First-principles data

BC8 Si by MACE-MPA-0 (machine-learned potential) => unit cell volume (16 atoms) 294.5 Å³, volume per atom 18.41 Å³
HfOsSi in P-62m by r2SCAN => unit cell volume 140.4 Å³, number of atoms in the cell 9
KBiO3 in Pnma by BEEF-vdW => volume of the unit cell 349.8 Å³, number of atoms in the cell 20
rhombohedral Sr<sub>2</sub>AuO<sub>2</sub>Br in R-3m by MACE-MPA-0 (machine-learned potential) => unit cell volume (hexagonal axes, Z = 3) 426.9 Å³
Pt by r²SCAN+D4 => volume of the unit cell (4 atoms) 60.68 Å³, volume per atom 15.17 Å³
monoclinic calcium nickel germanide (Ca<sub>4</sub>NiGe<sub>3</sub>) in C2/m by r2SCAN => unit-cell volume 781.1 Å³, number of formula units Z 4, volume per atom 24.41 Å³
chalcopyrite-type ZnGeP<sub>2</sub> by HSEsol => cell volume (16 atoms) 313.4 Å³
tetragonal NdTaSbO in P4/nmm by HSE06 => cell volume 166.1 Å³, number of atoms in the cell 8
cubic W-Re compound W<sub>3</sub>Re in Pm-3n by SevenNet-l3i5 (machine-learned potential) => unit-cell volume (Z = 2) 128.9 Å³
monoclinic strontium potassium thallium oxide (SrKTlO<sub>2</sub>) in C2/m by HSE06+D3(BJ) => unit cell volume 395.5 Å³, number of formula units Z 4, volume per atom 19.77 Å³
orthorhombic Ca-Cd-Bi compound Ca<sub>2</sub>CdBi<sub>2</sub> in Cmc2<sub>1</sub> by HSE12s => cell volume (20 atoms) 635.7 Å³
monoclinic strontium gold phosphide (Sr<sub>2</sub>AuP) in P2<sub>1</sub>/m by r²SCAN+rVV10 => cell volume V (Z = 2) 219.6 Å³
hexagonal V-Ni-Ga compound VNiGa in P6<sub>3</sub>/mmc by r2SCAN => unit cell volume 75.00 Å³, number of atoms in the cell 6, volume per atom 12.50 Å³
tetragonal Ti-W-Ru compound Ti<sub>4</sub>WRu in P4/mmm by MACE-MPA-0 (machine-learned potential) => conventional cell volume 95.08 Å³, number of formula units Z 1, volume per atom 15.85 Å³
monoclinic CH<sub>7</sub>N<sub>7</sub>O<sub>4</sub> in Pc by LDA => unit cell volume 316.5 Å³, number of atoms in the cell 38
tetragonal zirconium rhodium hydride (Zr<sub>2</sub>RhH<sub>4</sub>) in I4/mcm by r2SCAN => volume of the unit cell (Z = 4) 260.4 Å³
cubic La-Mg-Al compound LaMgAl<sub>4</sub> in F-43m by LDA => unit cell volume 480.8 Å³, number of atoms in the cell 24
SrHf2Ta4N10 in Amm2 by r2SCAN => conventional cell volume (34 atoms) 444.4 Å³
D022 VPt<sub>3</sub> in I4/mmm by OFR2 => volume of the unit cell 116.1 Å³, number of atoms in the cell 8
monoclinic SrSiAs<sub>2</sub>O<sub>8</sub> in C2/m by r2SCAN => cell volume 300.9 Å³, number of atoms in the cell 24
rhombohedral chromium vanadium selenide (Cr<sub>2</sub>V<sub>3</sub>Se<sub>6</sub>) in R3 by r2SCAN => cell volume V (hexagonal axes) 635.9 Å³, number of formula units Z 3, volume per atom 19.27 Å³
orthorhombic FeGeSe<sub>2</sub> in Pmn2<sub>1</sub> by r2SCAN => cell volume (Z = 2) 193.8 Å³
orthorhombic niobium molybdenum silicide (Nb<sub>2</sub>Mo<sub>4</sub>Si<sub>5</sub>) in Ibam by r2SCAN => volume of the unit cell (Z = 4) 641.5 Å³, volume per atom 14.58 Å³
trigonal SbGaP<sub>2</sub> in P3m1 by PBE => volume of the unit cell 108.5 Å³, number of formula units Z 1